{"compound": "beta-ZrNBr", "system": "bromine vacancy", "method": "DFT-HSE06", "transition level ε(+1/0) measured from the VBM [eV]": 2.27, "transition level ε(+1/0) measured down from the CBM [eV]": 0.10}
{"compound": "Na2PtS2", "space_group": "Cmc21", "system": "electron carriers", "method": "r2SCAN + spin-orbit coupling", "Seebeck coefficient at 900 K and a carrier concentration of 1e+18 cm⁻³ [uV/K]": -732, "Seebeck coefficient at 900 K and a carrier concentration of 1e+19 cm⁻³ [uV/K]": -541, "Seebeck coefficient at 900 K and a carrier concentration of 1e+20 cm⁻³ [uV/K]": -344, "Seebeck coefficient at 900 K and a carrier concentration of 1e+21 cm⁻³ [uV/K]": -163}
{"compound": "Au2PdAl", "space_group": "Fmmm", "method": "DFT-r2SCAN", "modulus of rigidity [GPa]": 33.8, "elastic modulus (E) [GPa]": 94.4, "Poisson's ratio (μ)": 0.40, "density [g/cm^3]": 13.7, "bulk modulus [GPa]": 151, "universal anisotropic index": 1.1}
{"compound": "PdAsTe", "space_group": "P213", "method": "rev-vdW-DF2", "net magnetization [μB per atom]": 0.00}
{"compound": "ZrS3", "space_group": "P21/m", "system": "p-type carriers", "method": "r2SCAN + spin-orbit coupling", "Seebeck coefficient at 300 K and a carrier concentration of 1e+18 cm⁻³ [uV/K]": 607, "Seebeck coefficient at 300 K and a carrier concentration of 1e+19 cm⁻³ [uV/K]": 410, "Seebeck coefficient at 300 K and a carrier concentration of 1e+20 cm⁻³ [uV/K]": 226, "Seebeck coefficient at 300 K and a carrier concentration of 1e+21 cm⁻³ [uV/K]": 92}
{"compound": "ordered Hg0.5Zn0.5S", "space_group": "Cm", "system": "sulfur-on-mercury antisite defect, Wyckoff site 2a, (x, y, z) = (0, 0, 0), atomic chemical potentials minimizing the defect formation energy", "method": "r2SCAN with HSE06 band edges", "remark": "further charges may be stable", "defect formation energy with E_F halfway between the VBM and CBM [eV]": 1.64}
{"compound": "LaRhCuGa2", "space_group": "P4/nmm", "method": "DFT-r2SCAN", "L* (CIELAB colour)": 80, "CIELAB a* (+ red, − green)": 2, "b* value": 3, "C* (CIELAB color)": 4}
{"compound": "NaCuSnS3", "space_group": "P21/m", "method": "DFT-r2SCAN", "Cu quadrupolar coupling magnitude [MHz]": 11.6, "highest pure quadrupole resonance frequency of copper [MHz]": 5.79, "zz component of the Sn electric-field-gradient tensor in its principal axis system [×10²¹ V/m²]": 4.57, "electric field gradient asymmetry η at the tin nucleus": 0.92}